{"formula": "BaGaSi", "sg": "P6_3/mmc, hexagonal", "xc": "r2SCAN+rVV10", "cell volume (6 atoms) [Å³]": 158.1}
{"formula": "NbTiO4", "sg": "Cmmm, orthorhombic", "xc": "PET-OMat-S (machine-learned potential)", "cell volume (12 atoms) [Å³]": 138.0, "volume per atom [Å³]": 11.50}
{"formula": "Ti2TaMoPt4Al8", "sg": "Fmm2, orthorhombic", "xc": "DFT-PBEsol", "cell volume [Å³]": 984.6, "number of atoms in the cell": 64}
{"formula": "CaAl2O4", "sg": "P2_1/m, monoclinic", "xc": "AM05", "cell volume [Å³]": 145.3, "number of formula units Z": 2}
{"formula": "Ti2Ni2CuAl5", "sg": "P4/mbm, tetragonal", "xc": "EAM (force field)", "cell volume [Å³]": 318.4, "number of atoms in the cell": 20}
{"formula": "Gd4N2Se3", "sg": "Pnnm, orthorhombic", "xc": "PBE+U", "cell volume (Z = 2) [Å³]": 420.8}
{"formula": "Heusler Rh2MnSn", "xc": "BLYP", "cell volume [Å³]": 261.0, "number of formula units Z": 4}
{"formula": "α-Hf2O(PO4)2", "xc": "DFT-r2SCAN", "cell volume [Å³]": 678.6, "number of formula units Z": 4, "volume per atom [Å³]": 13.05}
{"formula": "BaCO3", "sg": "R3m, rhombohedral", "xc": "DFT-PBE", "cell volume (hexagonal axes) [Å³]": 242.5, "number of atoms in the cell": 15}
{"formula": "IrCoAl2", "sg": "Fm-3m", "xc": "DFT-PBEsol", "cell volume (Z = 4) [Å³]": 199.0}
{"formula": "V2MoSnH", "sg": "Ama2, orthorhombic", "xc": "DFT-r2SCAN", "cell volume [Å³]": 256.8, "number of atoms in the cell": 20, "volume per atom [Å³]": 12.84}
{"formula": "calcite CaCO3", "sg": "R-3c", "xc": "DFT-PBE", "cell volume (hexagonal axes, 30 atoms) [Å³]": 380.1}
{"formula": "Ag2BeSnS4", "sg": "I-4, tetragonal", "xc": "DFT-r2SCAN", "cell volume [Å³]": 339.4, "number of formula units Z": 2}
{"formula": "Pb3Sn3S2Se4", "sg": "P-3m1, trigonal", "xc": "OFR2", "cell volume [Å³]": 318.2, "number of formula units Z": 1}
{"formula": "CuMgO2", "sg": "P4/mmm, tetragonal", "xc": "DFT-PBEsol", "cell volume [Å³]": 56.46, "number of atoms in the cell": 4, "volume per atom [Å³]": 14.11}
{"formula": "rhombohedral Ca3SiO5", "sg": "R3m", "xc": "PBE0", "cell volume (hexagonal axes, 81 atoms) [Å³]": 1106}
{"formula": "Ra9Pr4W11O48", "sg": "P1, triclinic", "xc": "DFT-r2SCAN", "cell volume [Å³]": 1225, "number of formula units Z": 1}
{"formula": "InGaNAs", "sg": "Pmm2, orthorhombic", "xc": "DFT-PBE", "cell volume (4 atoms) [Å³]": 77.78}
{"formula": "In2Ga2TeSe2S", "sg": "Cm, monoclinic", "xc": "SevenNet-0+D3(BJ) (machine-learned potential)", "cell volume [Å³]": 437.5, "number of formula units Z": 2}
{"formula": "ZrW2S5Se", "sg": "Cm, monoclinic", "xc": "SCAN+rVV10", "cell volume (18 atoms) [Å³]": 365.2}
{"formula": "LiNiMn2F7", "sg": "P-1, triclinic", "xc": "r2SCAN+U", "cell volume (Z = 2) [Å³]": 254.5}
{"formula": "K2PtF4Cl2", "sg": "I4/mmm, tetragonal", "xc": "DFT (LDA)", "cell volume (18 atoms) [Å³]": 308.7}
{"formula": "Hf2NbC2", "sg": "R-3m", "xc": "optB88-vdW", "cell volume (hexagonal axes) [Å³]": 214.9, "number of atoms in the cell": 15}
{"formula": "ordered Ga0.25Al0.75N", "sg": "P-43m, cubic", "xc": "rVV10", "cell volume [Å³]": 88.36, "number of atoms in the cell": 8}